MnGa2S4 (I-4), temperature: 300, mass of: S, mass: 79.0 by Boltzmann equation in the hybrid HSE06, with S's mass set to 79 -> HSE06-BTE average phonon linewidth normalized by frequency at 300 K with mass substitution on one element 0.79 %, κ_C/(κ_P + κ_C) at T = 300 K (phonon BTE, HSE06, mass substitution on one element) 0.71 %, four-phonon scattering fraction for heat-carrying phonons at 300 K (BTE, HSE06, one element's mass changed) 8.8 %, MFP above which phonons carry half of the heat at 300 K (HSE06 Boltzmann transport, mass of one element altered) 98.1 nm
K2Sc(CO3)(PO4) (P2_1/m, #11) by HSE06 -> calculated direct gap E_g^dir 6.56 eV, calculated E_g (with SOC) 6.53 eV
Co3OF5 (Cm, #8) by r2SCAN+U -> hole effective mass at 4° from the normal to the bc plane 11 m_e, effective mass of holes in the b direction 23 m_e, valence-band hole effective mass at an angle of 4° to c 28 m_e
CuAlGeSe4 (I-4, #82), conduction electrons by HSE06 with spin–orbit coupling -> Seebeck coefficient (1e+18 cm⁻³ doping, 600 K) -586 μV K⁻¹, Seebeck coefficient (1e+19 cm⁻³ doping, 600 K) -390 μV K⁻¹, Seebeck coefficient (1e+20 cm⁻³ doping, 600 K) -205 μV K⁻¹, Seebeck coefficient (1e+21 cm⁻³ doping, 600 K) -76 μV K⁻¹
Co3Si (I4/mcm) by HISS (remark: doubtful: the cells may be in different spin or electronic states, so their differences needn't come from the stated change) -> density of electronic states g(E) within roughly 0.4 eV on either side of the Fermi level 0.161 states/eV per atom, spin polarization near the Fermi level 34.26 %, highest spin magnetic moment among all atomic sites 1.769 μB
Y3Si5 (Fdd2) by r2SCAN -> Drude plasma frequency 2.6 eV, rms Fermi velocity 0.35 ×10⁶ m/s, electron–phonon coupling-weighted log-average phonon energy ħω_log 22 meV, Allen–Dynes root-mean-square phonon frequency ω_2 27 meV, Eliashberg function moment 2∫ω α²F(ω) dω 340 meV², phonon energy at 50% of the integrated e-ph coupling strength λ 22 meV
Sr2SbH (P4/nmm, #129) by PBEsol -> E_f -0.94 eV/atom
AsTeSe4 (C2/m, #12) by r2SCAN+rVV10 -> ε″ (interband, 3 eV) 28, ε″ (interband, 5 eV) 6.8
Ti4SiN2 (Cmcm, #63) by r2SCAN -> ω_p (E ∥ a) 3.9 eV, plasma frequency along the b axis 2.1 eV, Drude plasma energy ħω_p in the c direction 2.9 eV
V3AsN (Cmcm, #63) by PBEsol+DMFT at 600 K with a fixed double counting, paramagnetic -> band gap of the paramagnetic state from DMFT 0.0 eV, effective mass enhancement from dynamical mean-field theory 1.35, linear specific-heat coefficient γ (DMFT, per f.u.) 15.0 mJ/(mol K²), maximum instantaneous local moment along a single axis (DMFT) 1.87 μB, largest screened local moment along one axis from paramagnetic DMFT 0.30 μB [expt.: band gap 0 eV (filled Re3B type, a metal, no gap)]
C6H6Br2 (P3_221, #154) by r2SCAN+rVV10 shifted to the HSE06 gap -> n(0) 1.98, high-frequency relative permittivity 3.91, n(589 nm) 2.14, double refraction at long wavelengths 0.524, optical birefringence at 589 nm 0.814, energy at which direct absorption first reaches 1 per micrometre 3.02 eV
Nb6NiRu (Pm-3) by r2SCAN -> average QTAIM atomic volume of Nb 15.9 Å3, average QTAIM atomic volume of Ni 16.9 Å3, average QTAIM atomic volume of Ru 21.2 Å3
La2GaTe (P4/mmm, #123) by r2SCAN+rVV10 -> average imaginary part of the interband relative permittivity (800–2500 nm) 21
Pb2CdSnSe4 (R3m), -1.6% uniaxial strain along [0001] by MACE-MPA-0 (machine-learned potential) -> strain energy E_s 0.868 meV/atom, σ_uniaxial (tensile > 0) -0.612 GPa
C24H22Mn3N28 (C2) by r2SCAN+rVV10 -> average electron effective mass 14.00 m_e
Y3Sc3IrTe2 (P-62m) by r2SCAN -> Y 4d contribution to N(E_F) in states per eV per Y atom 0.88, Sc 3d contribution to N(E_F) in states per eV per Sc atom 0.98, Ir 5d contribution to N(E_F) in states per eV per Ir atom 0.37, Te 5s contribution to N(E_F) in states per eV per Te atom 0.005, Te 5p contribution to N(E_F) in states per eV per Te atom 0.049